Q: What does r²SCAN give for Lu/InAlP<sub>2</sub>(001)?
A: The interface energy E<sub>int</sub> is -2.38 J/m^2.

Q: What does r²SCAN give for Ti<sub>5</sub>Ge<sub>3</sub>/3C-SiC(110)?
A: The interface energy E<sub>int</sub> is 1.67 J/m^2.